With r2SCAN, we obtain for BaCu2P2 [I4/mmm] a bulk elastic modulus of 72 GPa.